Calculated properties

Calculations on Zr2CuGe in P4/mmm (on the lattice of Ti2CuGe) with GGA-PBEsol yield a lowest Γ-point phonon frequency excluding acoustic modes (imaginary reported as negative) of 121.4 1/cm.
Calculations on ZrSn4S9Te in P3m1 with HSE06+D3(BJ) yield a lowest Γ-point phonon frequency excluding acoustic modes (imaginary reported as negative) of 17.07 1/cm.
With SevenNet-0 (machine-learned potential), we obtain for BiFe2SbO8 in Immm a lowest Γ-point phonon frequency excluding acoustic modes (imaginary reported as negative) of 68.28 1/cm.
With GGA-PBEsol, we obtain for Ga2AlZn3Y3La3 in Imm2 a lowest Γ-point phonon frequency excluding acoustic modes (imaginary reported as negative) of 43.92 1/cm.
Calculations on Ga3InN4 in R3m (+0.75% [1-100]/[11-20] shear strain) with GGA-PBEsol yield a lowest Γ-point phonon frequency excluding acoustic modes (imaginary reported as negative) of 73.77 1/cm.
Calculations on V2TaC2 in Immm with HSE yield a lowest Γ-point phonon frequency excluding acoustic modes (imaginary reported as negative) of 144.1 1/cm.
Calculations on Zn4AgInLa6 in I4/mmm (uniaxially strained by -1.2% along [001]) with GGA-PBEsol yield a lowest Γ-point phonon frequency excluding acoustic modes (imaginary reported as negative) of 25.04 1/cm.
Calculations on GaCr6Ge in Pm-3 with MACE-MPA-0 (machine-learned potential) yield a lowest Γ-point phonon frequency excluding acoustic modes (imaginary reported as negative) of 152.8 1/cm.
With r²SCAN+rVV10, we obtain for Ge2P2Te5 in P-3m1 (same cell size and shape as Ge2As2Te5) a lowest Γ-point phonon frequency excluding acoustic modes (imaginary reported as negative) of -126.9 1/cm.
With GGA-PBEsol, we obtain for Hg2Zn2SeTe3 in P-4m2 a lowest Γ-point phonon frequency excluding acoustic modes (imaginary reported as negative) of 19.34 1/cm, an optical reflectance for 589 nm light of 35.46 %, an index of refraction at 589 nm of 3.438, a k at 589 nm of 1.269, an index of refraction at 193 nm of 1.404 and a k at 193 nm of 2.349.
Calculations on RuAu2Br6 in R-3 (same cell size and shape as Ag2RuBr6) with rVV10 (remark: doubtful) yield a lowest Γ-point phonon frequency excluding acoustic modes (imaginary reported as negative) of 20.17 1/cm.
With r²SCAN, we obtain for Na2KRbSeS in Imm2 a lowest Γ-point phonon frequency excluding acoustic modes (imaginary reported as negative) of 54.57 1/cm, a relative permittivity εr (electronic contribution, averaged over directions) of 3.410 and a long-wavelength index of refraction (isotropic average) of 1.847.